Simulation summary

## Zn2AuLaSi (Imm2)
PBEsol results
E_f: -0.58 eV atom⁻¹

## Cu7Ag3 (Pmmm)
PBEsol results
E_f: 0.05 eV atom⁻¹

## BiSr2SbO6 (R-3)
r2SCAN+D4 results
E_f: -2.27 eV atom⁻¹

## Pd3Au2Sn8 (Cmmm)
r2SCAN results
E_f: -0.15 eV atom⁻¹

## ordered Ag2Ga2.5Al0.5 (P4/mmm)
MACE-MPA-0 (machine-learned potential) results
E_f: 0.01 eV atom⁻¹

## Sr2PtAuIn12 (I4/mmm)
mBEEF results
E_f: -0.44 eV atom⁻¹

## RhCrV2Ta2 (Cm)
HSE06 results
remark: doubtful: it includes the strain energy of another functional's geometry
E_f: -0.09 eV atom⁻¹

## SnP4 (P21/c)
r2SCAN results
E_f: 0.08 eV atom⁻¹

## GaInO3 II
MS2 results
E_f: -1.75 eV atom⁻¹

## RbCa2O6I (R-3)
r2SCAN results
E_f: -1.90 eV atom⁻¹

## W2Mn2Ca3O12 (P1)
r2SCAN+U results
E_f: -2.61 eV atom⁻¹

## Zn13Fe3 (Amm2)
r2SCAN results
E_f: 0.01 eV atom⁻¹

## SnIn2Au2 (P-3m1)
PET-OMAD-S (machine-learned potential) results
E_f: -0.15 eV atom⁻¹

## RbB2NbO6 (R-3)
MACE-MPA-0 (machine-learned potential) results
remark: doubtful
E_f: -2.62 eV atom⁻¹

## GaIn4Ag2 (C2/m)
r2SCAN results
E_f: -0.02 eV atom⁻¹

## CuSc2Y (Immm)
r2SCAN results
E_f: -0.07 eV atom⁻¹

## Tl3PS4 (Pnma)
r2SCAN0 results
E_f: -0.56 eV atom⁻¹

## cobalt hydroxyfluoride (Co(OH)F) (R3m)
r2SCAN+U+rVV10 results
E_f: -1.62 eV atom⁻¹

## NbAg3Te2S2 (Cmm2)
r2SCAN+rVV10 results
E_f: -0.39 eV atom⁻¹

## KScGeBr6 (P-31c)
r2SCAN+rVV10 results
E_f: -1.49 eV atom⁻¹

## Ra2MgPuO6 (Fm-3m)
r2SCAN results
E_f: -2.96 eV atom⁻¹

## Cd3S2Se (Cc)
PET-MAD-S 1.6 (machine-learned potential) results
E_f: -0.80 eV atom⁻¹

## LuNb0.35Ta0.65O4 (C2/c), random solid solution
r2SCAN results
E_f: -3.49 eV atom⁻¹

## IrCoRu2Mo2Si6 (Fmm2)
PET-OMat-S (machine-learned potential) results
E_f: -0.30 eV atom⁻¹